With r2SCAN+rVV10, we obtain for amorphous P10Te64Se26 (remark: a learned potential made the glass; its conductivities tend to be high) a k_min(300 K) in the Cahill-Pohl model of 0.23 W m⁻¹ K⁻¹, a high-temperature minimum thermal conductivity (Cahill model) of 0.23 W m⁻¹ K⁻¹, a longitudinal sound velocity of 2.15 km s⁻¹ and a transverse sound velocity of 1.14 km s⁻¹.
With r2SCAN+rVV10, we obtain for non-crystalline Si0.79Al0.21O0.74N0.77 (remark: a learned potential made the glass) a k_min(300 K) in the Cahill-Pohl model of 1.4 W m⁻¹ K⁻¹, a high-temperature minimum thermal conductivity (Cahill model) of 2.0 W m⁻¹ K⁻¹, a longitudinal sound velocity of 8.60 km s⁻¹ and a transverse sound velocity of 4.93 km s⁻¹.
With r2SCAN+rVV10, we obtain for amorphous N38H30B17Si15 at 1.950 g/cm³ (remark: a learned potential made the glass) a k_min(300 K) in the Cahill-Pohl model of 1.4 W m⁻¹ K⁻¹, a high-temperature minimum thermal conductivity (Cahill model) of 1.9 W m⁻¹ K⁻¹, a longitudinal sound velocity of 7.24 km s⁻¹ and a transverse sound velocity of 4.15 km s⁻¹.
Calculations on non-crystalline 80.2HfO2–19.8Nb2O5 (mol%) with r2SCAN+rVV10 (remark: a learned potential made the glass) yield a k_min(300 K) in the Cahill-Pohl model of 0.89 W m⁻¹ K⁻¹, a high-temperature minimum thermal conductivity (Cahill model) of 0.98 W m⁻¹ K⁻¹, a longitudinal sound velocity of 4.73 km s⁻¹ and a transverse sound velocity of 2.48 km s⁻¹.
Calculations on non-crystalline 70.1HfO2–29.9Sc2O3 (mol%) with r2SCAN+rVV10 (remark: a learned potential made the glass) yield a k_min(300 K) in the Cahill-Pohl model of 1.0 W m⁻¹ K⁻¹, a high-temperature minimum thermal conductivity (Cahill model) of 1.2 W m⁻¹ K⁻¹, a longitudinal sound velocity of 5.49 km s⁻¹ and a transverse sound velocity of 2.91 km s⁻¹.
Calculations on non-crystalline Hf0.44Al0.29Si0.17Zr0.1O1.372N0.322 with r2SCAN+rVV10 (remark: a learned potential made the glass) yield a k_min(300 K) in the Cahill-Pohl model of 1.0 W m⁻¹ K⁻¹, a high-temperature minimum thermal conductivity (Cahill model) of 1.2 W m⁻¹ K⁻¹, a longitudinal sound velocity of 5.39 km s⁻¹ and a transverse sound velocity of 2.88 km s⁻¹.
With r2SCAN+rVV10, we obtain for non-crystalline SiO0.364N1.091 (remark: a learned potential made the glass) a k_min(300 K) in the Cahill-Pohl model of 1.5 W m⁻¹ K⁻¹, a high-temperature minimum thermal conductivity (Cahill model) of 2.2 W m⁻¹ K⁻¹, a longitudinal sound velocity of 9.27 km s⁻¹ and a transverse sound velocity of 5.42 km s⁻¹.
With r2SCAN+rVV10, we obtain for non-crystalline Ge31Se52Te17 (remark: a learned potential made the glass; its conductivities tend to be high) a k_min(300 K) in the Cahill-Pohl model of 0.25 W m⁻¹ K⁻¹, a high-temperature minimum thermal conductivity (Cahill model) of 0.25 W m⁻¹ K⁻¹, a longitudinal sound velocity of 2.20 km s⁻¹ and a transverse sound velocity of 1.19 km s⁻¹.
Calculations on amorphous Al78La12Sr10 oxide with r2SCAN+rVV10 (remark: a learned potential made the glass) yield a k_min(300 K) in the Cahill-Pohl model of 1.2 W m⁻¹ K⁻¹, a high-temperature minimum thermal conductivity (Cahill model) of 1.4 W m⁻¹ K⁻¹, a longitudinal sound velocity of 6.43 km s⁻¹ and a transverse sound velocity of 3.45 km s⁻¹.
With r2SCAN+rVV10, we obtain for non-crystalline 61.3Al2O3–19.4HfO2–19.4SiO2 (mol%) (remark: a learned potential made the glass) a k_min(300 K) in the Cahill-Pohl model of 1.3 W m⁻¹ K⁻¹, a high-temperature minimum thermal conductivity (Cahill model) of 1.6 W m⁻¹ K⁻¹, a longitudinal sound velocity of 6.95 km s⁻¹ and a transverse sound velocity of 3.73 km s⁻¹.
Calculations on non-crystalline Ag20Ge19Si11S50 with r2SCAN+rVV10 (remark: a learned potential made the glass; its conductivities tend to be high) yield a k_min(300 K) in the Cahill-Pohl model of 0.49 W m⁻¹ K⁻¹, a high-temperature minimum thermal conductivity (Cahill model) of 0.51 W m⁻¹ K⁻¹, a longitudinal sound velocity of 3.60 km s⁻¹ and a transverse sound velocity of 1.81 km s⁻¹.
Calculations on amorphous Al87La13 oxide with r2SCAN+rVV10 (remark: a learned potential made the glass) yield a k_min(300 K) in the Cahill-Pohl model of 1.2 W m⁻¹ K⁻¹, a high-temperature minimum thermal conductivity (Cahill model) of 1.5 W m⁻¹ K⁻¹, a longitudinal sound velocity of 6.77 km s⁻¹ and a transverse sound velocity of 3.67 km s⁻¹.
Calculations on non-crystalline 53.6La2O3–28.2Al2O3–18.2HfO2 (mol%) with r2SCAN+rVV10 (remark: a learned potential made the glass) yield a k_min(300 K) in the Cahill-Pohl model of 0.80 W m⁻¹ K⁻¹, a high-temperature minimum thermal conductivity (Cahill model) of 0.88 W m⁻¹ K⁻¹, a longitudinal sound velocity of 4.78 km s⁻¹ and a transverse sound velocity of 2.44 km s⁻¹.
Calculations on amorphous Al61Li20Sr19 oxide with r2SCAN+rVV10 (remark: a learned potential made the glass) yield a k_min(300 K) in the Cahill-Pohl model of 1.1 W m⁻¹ K⁻¹, a high-temperature minimum thermal conductivity (Cahill model) of 1.4 W m⁻¹ K⁻¹, a longitudinal sound velocity of 6.19 km s⁻¹ and a transverse sound velocity of 3.46 km s⁻¹.
Calculations on non-crystalline 68.1In2O3–31.9MgO (mol%) with r2SCAN+rVV10 (remark: a learned potential made the glass) yield a k_min(300 K) in the Cahill-Pohl model of 0.91 W m⁻¹ K⁻¹, a high-temperature minimum thermal conductivity (Cahill model) of 1.0 W m⁻¹ K⁻¹, a longitudinal sound velocity of 5.03 km s⁻¹ and a transverse sound velocity of 2.55 km s⁻¹.
With r2SCAN+rVV10, we obtain for non-crystalline 42TiO2–58TeO2 (mol%) (remark: a learned potential made the glass) a k_min(300 K) in the Cahill-Pohl model of 0.74 W m⁻¹ K⁻¹, a high-temperature minimum thermal conductivity (Cahill model) of 0.79 W m⁻¹ K⁻¹, a longitudinal sound velocity of 3.88 km s⁻¹ and a transverse sound velocity of 2.21 km s⁻¹.
With r2SCAN+rVV10, we obtain for non-crystalline 51.5Al2O3–48.5MgO (mol%) (remark: a learned potential made the glass) a k_min(300 K) in the Cahill-Pohl model of 1.4 W m⁻¹ K⁻¹, a high-temperature minimum thermal conductivity (Cahill model) of 1.9 W m⁻¹ K⁻¹, a longitudinal sound velocity of 7.83 km s⁻¹ and a transverse sound velocity of 4.33 km s⁻¹.
With r2SCAN+rVV10, we obtain for non-crystalline Ge33Te67 (remark: a learned potential made the glass; its conductivities tend to be high) a k_min(300 K) in the Cahill-Pohl model of 0.26 W m⁻¹ K⁻¹, a high-temperature minimum thermal conductivity (Cahill model) of 0.26 W m⁻¹ K⁻¹, a longitudinal sound velocity of 2.33 km s⁻¹ and a transverse sound velocity of 1.28 km s⁻¹.
With r2SCAN+rVV10, we obtain for non-crystalline 64SiO2–36MgO (mol%) (remark: a learned potential made the glass) a k_min(300 K) in the Cahill-Pohl model of 1.1 W m⁻¹ K⁻¹, a high-temperature minimum thermal conductivity (Cahill model) of 1.3 W m⁻¹ K⁻¹, a longitudinal sound velocity of 6.17 km s⁻¹ and a transverse sound velocity of 3.57 km s⁻¹.
With r2SCAN+rVV10, we obtain for non-crystalline As17Sb13Se44Te26 (remark: a learned potential made the glass; its conductivities tend to be high) a k_min(300 K) in the Cahill-Pohl model of 0.25 W m⁻¹ K⁻¹, a high-temperature minimum thermal conductivity (Cahill model) of 0.25 W m⁻¹ K⁻¹, a longitudinal sound velocity of 2.17 km s⁻¹ and a transverse sound velocity of 1.14 km s⁻¹.
With r2SCAN+rVV10, we obtain for non-crystalline 53.8In2O3–46.2MgO (mol%) (remark: a learned potential made the glass) a k_min(300 K) in the Cahill-Pohl model of 0.95 W m⁻¹ K⁻¹, a high-temperature minimum thermal conductivity (Cahill model) of 1.1 W m⁻¹ K⁻¹, a longitudinal sound velocity of 5.28 km s⁻¹ and a transverse sound velocity of 2.61 km s⁻¹.
Calculations on amorphous Al61Si21La18 oxynitride with 40% N with r2SCAN+rVV10 (remark: a learned potential made the glass) yield a k_min(300 K) in the Cahill-Pohl model of 1.2 W m⁻¹ K⁻¹, a high-temperature minimum thermal conductivity (Cahill model) of 1.5 W m⁻¹ K⁻¹, a longitudinal sound velocity of 6.90 km s⁻¹ and a transverse sound velocity of 3.84 km s⁻¹.
Calculations on amorphous In11Sn7Se52Te30 with r2SCAN+rVV10 (remark: a learned potential made the glass; its conductivities tend to be high) yield a k_min(300 K) in the Cahill-Pohl model of 0.27 W m⁻¹ K⁻¹, a high-temperature minimum thermal conductivity (Cahill model) of 0.28 W m⁻¹ K⁻¹, a longitudinal sound velocity of 2.36 km s⁻¹ and a transverse sound velocity of 1.29 km s⁻¹.
Calculations on non-crystalline 98SnO2–2Sb2O5 (mol%) with r2SCAN+rVV10 (remark: a learned potential made the glass) yield a k_min(300 K) in the Cahill-Pohl model of 0.99 W m⁻¹ K⁻¹, a high-temperature minimum thermal conductivity (Cahill model) of 1.1 W m⁻¹ K⁻¹, a longitudinal sound velocity of 5.35 km s⁻¹ and a transverse sound velocity of 2.74 km s⁻¹.